Computed values

vacancy-ordered double perovskite cesium chlorostannate in Fm-3m
functional: r²SCAN
mass density: 3.469 g/cm3
mean nearest-neighbour distance: 2.731 Å
lattice constant a: 10.46 Å
⟨dNN⟩ (Sn site, 6-fold coordination): 2.454 Å
lab value: a = 10.355 Å (K2PtCl6 type)

PtBa in P63/mmc
functional: GGA-PBEsol
mass density: 9.44 g/cm3
energy above the lowest-energy combination of other phases: -34 meV per atom
density of states at the Fermi level: 0.24 per eV per atom

amorphous Si66Zr22Ba12 oxynitride with 66% N
functional: r2SCAN+rVV10
remark: a learned potential made the glass
ρ: 3.94 g/cm3

BePtZr in Pnma
functional: r²SCAN
mass density: 10.82 g/cm3
cohesive energy per atom: 5.97 eV atom⁻¹
density of states at the Fermi level: 0.525 per eV per atom

O0.5556Na0.2222Si0.2222 glass
functional: r2SCAN+rVV10
remark: a learned potential made the glass
mass density: 2.48 g/cm3

OsLa3Si2 in Pnma
functional: r²SCAN
mass density: 7.06 g/cm3
energy above the lowest-energy combination of other phases: 40 meV per atom
cohesive energy per atom: 5.51 eV atom⁻¹
density of states at the Fermi level: 0.89 per eV per atom

CaSiTeO6 in P21/c
functional: r²SCAN
mass density: 4.34 g/cm3
energy above the lowest-energy combination of other phases: 201 meV per atom
cohesive energy per atom: 5.01 eV atom⁻¹

ZrS3 (zirconium trisulphide) in P21/m
functional: r2SCAN+rVV10
mass density: 3.72 g/cm3
energy above the lowest-energy combination of other phases: -93 meV per atom
cohesive energy per atom: 5.22 eV atom⁻¹
lab value: density 3.82 g/cm³

trirutile nickel(II) antimonate
functional: r²SCAN
mass density: 6.60 g/cm3
energy above the lowest-energy combination of other phases: -131 meV per atom
cohesive energy per atom: 4.50 eV atom⁻¹

BSiOxNy glass (B:Si = 50:50, O:N = 77:23)
functional: r2SCAN+rVV10
remark: a learned potential made the glass
ρ: 2.206 g/cm3
modulus of elasticity: 69.029 GPa
cation coordination number (mean): 3.472
average distance between bonded atoms: 1.545 Å
energy of formation from the elements: -2.282 eV atom⁻¹

Nb2VO3 in P4/mmm
functional: r²SCAN
mass density: 6.67 g/cm3
energy above the lowest-energy combination of other phases: 38 meV per atom
cohesive energy per atom: 6.54 eV atom⁻¹
density of states at the Fermi level: 0.40 per eV per atom

amorphous Sb27Te50Se23
functional: r2SCAN+rVV10
remark: a learned potential made the glass
ρ: 5.659 g/cm3
modulus of elasticity: 20.235 GPa
average coordination number Z: 2.539
average distance between bonded atoms: 2.798 Å
energy of formation from the elements: -0.030 eV atom⁻¹

WTi5C6 in C2/m
functional: r²SCAN
mass density: 6.77 g/cm3
energy above the lowest-energy combination of other phases: -8 meV per atom
cohesive energy per atom: 7.29 eV atom⁻¹
density of states at the Fermi level: 0.28 per eV per atom

amorphous La46Si35Ti19 oxide
functional: r2SCAN+rVV10
remark: a learned potential made the glass
ρ: 4.74 g/cm3

bct triiron boride
functional: r²SCAN
mass density: 7.50 g/cm3
energy above the lowest-energy combination of other phases: 38 meV per atom
cohesive energy per atom: 5.19 eV atom⁻¹
density of states at the Fermi level: 0.50 per eV per atom
lab value: density 7.3 g/cm³ (tetragonal, theoretical density)

Mg23ON15H in P1
functional: r2SCANh
mass density: 2.69 g/cm3

α-molybdenum digermanide
functional: r2SCAN+rVV10
mass density: 8.57 g/cm3
energy above the lowest-energy combination of other phases: -101 meV per atom
cohesive energy per atom: 4.89 eV atom⁻¹
density of states at the Fermi level: 0.10 per eV per atom
lab value: MoGe2 (β, MoSi2 type, I4/mmm): density 8.91 g/cm³ (calculated from X-ray cell)

wurtzite mercury(II) sulfide
functional: r2SCAN+rVV10
mass density: 7.54 g/cm3
cohesive energy per atom: 2.11 eV atom⁻¹
density of states at the Fermi level: 0.003 per eV per atom
lab value: HgS (phase not stated): cohesive energy 2.04 eV per atom (298 K); HgS (red, hexagonal, P3121): density 8.17 g/cm³ (298 K)

Ti2HfN3 in Immm
functional: r²SCAN
mass density: 8.51 g/cm3
energy above the lowest-energy combination of other phases: 32 meV per atom
cohesive energy per atom: 6.92 eV atom⁻¹
density of states at the Fermi level: 0.40 per eV per atom

amorphous Fe73B22W5
functional: r²SCAN
remark: a learned potential made the glass
ρ: 8.174 g/cm3
average coordination number Z: 12.115
average distance between bonded atoms: 2.478 Å
energy of formation from the elements: 0.056 eV atom⁻¹

fergusonite LuNbO4 in C2/c
functional: r²SCAN
mass density: 7.75 g/cm3
energy above the lowest-energy combination of other phases: -105 meV per atom
cohesive energy per atom: 7.11 eV atom⁻¹

KNaHgSn in P21/m
functional: r2SCAN+rVV10
mass density: 4.93 g/cm3
energy above the lowest-energy combination of other phases: 39 meV per atom
cohesive energy per atom: 1.84 eV atom⁻¹
density of states at the Fermi level: 0.09 per eV per atom

FeP2O7 in P21/m
functional: r2SCAN+U
mass density: 2.71 g/cm3

Mo2TaS2Se4 in P3m1
functional: r2SCAN+rVV10
mass density: 6.878 g/cm3
mean nearest-neighbour distance: 2.504 Å
lattice constant a: 3.341 Å
lattice constant c: 18.80 Å
⟨dNN⟩ (Mo site, 6-fold coordination): 2.521 Å

TlSc2P in R-3m
functional: r2SCAN+rVV10
mass density: 6.21 g/cm3
energy above the lowest-energy combination of other phases: 0 meV per atom
cohesive energy per atom: 4.62 eV atom⁻¹
density of states at the Fermi level: 0.51 per eV per atom

amorphous Co59B30Ta11
functional: r²SCAN
remark: a learned potential made the glass
ρ: 9.796 g/cm3
energy of formation from the elements: -0.089 eV atom⁻¹

ThK2F6 in P-62m
functional: GGA-PBEsol
mass density: 4.983 g/cm3
mean nearest-neighbour distance: 2.396 Å
lattice constant a: 6.555 Å
lattice constant c: 3.799 Å
⟨dNN⟩ (Th site, 9-fold coordination): 2.374 Å
lab value: density 4910 kg/m³ (hexagonal), a = 6.565, c = 3.815 Å (β1, hexagonal)

SnGeS2 in Pmc21, 1 + 1 superlattice
functional: r2SCAN+rVV10
mass density: 4.687 g/cm3
mean nearest-neighbour distance: 2.470 Å
lattice constant a: 3.777 Å
b lattice parameter: 4.440 Å
lattice constant c: 10.79 Å
average distance from Sn to its 3 nearest neighbors: 2.650 Å

SnTi2 in P63/mmc
functional: r²SCAN
mass density: 6.52 g/cm3
energy above the lowest-energy combination of other phases: 13 meV per atom
cohesive energy per atom: 4.58 eV atom⁻¹
density of states at the Fermi level: 0.26 per eV per atom

MgAu2O4 in I41/amd
functional: r²SCAN
mass density: 7.91 g/cm3
cohesive energy per atom: 3.75 eV atom⁻¹

Ti8C2N3 in R-3m
functional: r²SCAN
mass density: 4.84 g/cm3
energy above the lowest-energy combination of other phases: 45 meV per atom
cohesive energy per atom: 6.47 eV atom⁻¹
density of states at the Fermi level: 0.49 per eV per atom

Hf3Si2 in P4/mbm
functional: r²SCAN
mass density: 10.96 g/cm3
energy above the lowest-energy combination of other phases: -21 meV per atom
cohesive energy per atom: 6.53 eV atom⁻¹
density of states at the Fermi level: 0.64 per eV per atom
lab value: density 10.92 g/cm³ (U3Si2 type)